Computed values

With r2SCAN+rVV10, we obtain for ZrTiV₃Co intermetallic (space group R3m) a cell volume (hexagonal axes, Z = 3) of 266.4 Å³.
Calculations on Ba4Li3AgAs4 (space group Imm2) with r2SCAN+rVV10 yield a cell volume of 648.4 Å³, a number of formula units Z of 2 and a volume per atom of 27.02 Å³.
Calculations on Ti₈Pb intermetallic (space group I4/mmm) with PET-MAD-S 1.6 (machine-learned potential) yield a cell volume of 325.4 Å³, a number of atoms in the cell of 18 and a volume per atom of 18.08 Å³.
Calculations on HfCo₂ intermetallic (space group Fd-3m) with CHGNet 0.3.0 (machine-learned potential) yield a cell volume (Z = 8) of 323.8 Å³.
Calculations on Li4MgSeS2 (space group R-3m) with hybrid DFT (HSE06) yield a cell volume (hexagonal axes) of 394.8 Å³ and a number of formula units Z of 3.
Calculations on Sr₂SnS₃F₂ (space group Pnma) with HSE06+D3 yield a cell volume of 642.9 Å³ and a number of formula units Z of 4.
Calculations on magnesium chromium hydride (Mg₂CrH₈) (space group I-42m) with DFT (r2SCAN) yield a cell volume of 165.0 Å³ and a number of formula units Z of 2.
With PET-MAD-S 1.6 (machine-learned potential), we obtain for SrCu2SiSe2Te2 (space group C2) a cell volume of 414.1 Å³ and a number of formula units Z of 2.
Calculations on MoIr₂Co intermetallic (space group Ama2) with PET-OMat-S (machine-learned potential) yield a cell volume of 220.2 Å³ and a number of formula units Z of 4.
Calculations on Pt₂In intermetallic (space group P6₃/mmc) with r2SCAN+SOC yield a cell volume (6 atoms) of 101.3 Å³ and a volume per atom of 16.88 Å³.
Calculations on (NO₂)CoNF₄ (space group Cm) with r2SCAN+U+rVV10 yield a cell volume (Z = 4) of 460.4 Å³ and a volume per atom of 12.79 Å³.
With hybrid DFT (HSE06), we obtain for cesium cadmium phosphide (CsCdP) (space group P6₃/mmc) a cell volume (6 atoms) of 197.2 Å³.